{"compound": "cubic Zn2Ti3O8", "system": "N_O defect", "method": "the study of a defect (r2SCAN, against HSE06's band edges)", "ΔH_f of the defect at E_F = E_VBM + E_g/2 on its energetically preferred site, in its most favorable growth limit [eV]": 2.20}